Computed values

| crystal | symmetry | method | ΔE_hull [meV per atom] | crystal binding energy relative to isolated atoms [eV/atom] | density of states at the Fermi level [per eV per atom] | bare Sommerfeld coefficient [mJ/(mol K²)] | calculated density [g/cm3] |
|---|---|---|---|---|---|---|---|
| Nb2Mn21B6 | #225 | r2SCAN meta-GGA | 91 | 4.22 | 0.61 | 42.0 | 7.11 |